PET-MAD-S 1.6 (machine-learned potential) predicts that Ba<sub>2</sub>Li (space group I4/mcm, No. 140) has a ΔH<sub>f</sub> of 0.02 eV per atom.
DFT-r2SCAN gives Ca<sub>2</sub>Fe<sub>2</sub>Ge<sub>2</sub>C (space group C2/m, No. 12) a ΔH<sub>f</sub> of -0.33 eV per atom.
DFT-PBEsol predicts that Zr<sub>2</sub>MoGe<sub>2</sub> (space group P4/mbm, No. 127) has a ΔH<sub>f</sub> of -0.75 eV per atom.
DFT-r2SCAN predicts that La<sub>2</sub>MnRh<sub>2</sub> (space group Immm, No. 71) has a ΔH<sub>f</sub> of -0.61 eV per atom.
MACE-MPA-0 (machine-learned potential) predicts that CsRb<sub>3</sub>H<sub>4</sub>Se<sub>4</sub> (space group P1, No. 1) (remark: doubtful: it relaxed to a cell whose proportions differ from the given one's by over 8%) has a ΔH<sub>f</sub> of -0.74 eV per atom.
SevenNet-0 (machine-learned potential) gives Mg<sub>2</sub>CaBN<sub>3</sub> (space group P6<sub>3</sub>/mmc, No. 194) a ΔH<sub>f</sub> of -0.89 eV per atom.
DFT-r2SCAN predicts that MnCr<sub>2</sub>Se<sub>4</sub> (space group Fd-3m, No. 227) has a ΔH<sub>f</sub> of -0.90 eV per atom.
MACE-MPA-0 (machine-learned potential) gives Hf<sub>3</sub>S<sub>2</sub>Te<sub>4</sub> (space group P3m1, No. 156) (remark: doubtful: it includes the strain energy of another functional's geometry) a ΔH<sub>f</sub> of -1.08 eV per atom.
r²SCAN+rVV10 gives KBa<sub>4</sub>Cl<sub>10</sub> (space group C2/m, No. 12) a ΔH<sub>f</sub> of -2.68 eV per atom.
r²SCAN+D3(BJ) gives LuTaS<sub>4</sub> (space group P2/m, No. 10) a ΔH<sub>f</sub> of -1.63 eV per atom.
DFT (LDA) gives La<sub>2</sub>CdS<sub>4</sub> (space group Fd-3m, No. 227) (remark: doubtful: it includes the strain energy of another functional's geometry) a ΔH<sub>f</sub> of -1.68 eV per atom.
DFT-PBEsol gives TiMnTe8 (space group P422) a ΔH<sub>f</sub> of -0.19 eV per atom.
DFT-r2SCAN predicts that Zr<sub>2</sub>NiPt (space group P2<sub>1</sub>/m, No. 11) has a ΔH<sub>f</sub> of -0.83 eV per atom.
DFT-r2SCAN predicts that Y2PdAg (space group P4/mmm) has a ΔH<sub>f</sub> of -0.60 eV per atom.
r²SCAN+rVV10 predicts that KTlGa<sub>2</sub>Cl<sub>8</sub> (space group R-3, No. 148) has a ΔH<sub>f</sub> of -1.59 eV per atom.
DFT-PBEsol predicts that RuCo<sub>2</sub>Ni (space group P-6m2, No. 187) has a ΔH<sub>f</sub> of 0.12 eV per atom.
DFT (LDA) predicts that AuIn<sub>2</sub>Sn<sub>2</sub>Sb (space group R-3m, No. 166) (remark: doubtful: it includes the strain energy of another functional's geometry) has a ΔH<sub>f</sub> of -0.04 eV per atom.
DFT-r2SCAN gives KCuTe<sub>2</sub> (space group P4/nmm, No. 129) a ΔH<sub>f</sub> of -0.57 eV per atom.
r²SCAN+rVV10 predicts that Tl<sub>4</sub>SeClF (space group P2<sub>1</sub>/m, No. 11) has a ΔH<sub>f</sub> of -1.02 eV per atom.
DFT-r2SCAN predicts that MnPt<sub>12</sub>Cu<sub>3</sub> (space group P4/mmm, No. 123) has a ΔH<sub>f</sub> of -0.23 eV per atom.
DFT-r2SCAN predicts that Ti<sub>3</sub>Zn<sub>5</sub> (space group I4/mmm, No. 139) has a ΔH<sub>f</sub> of -0.20 eV per atom.
DFT-r2SCAN gives a random alloy of Ir<sub>0.746</sub>Ag<sub>0.254</sub> (space group Fm-3m, No. 225) a ΔH<sub>f</sub> of 0.28 eV per atom.